## Ti2Nb3N5 [C2/m]
r2SCAN results
separation of the closest pair of atoms: 2.114 angstrom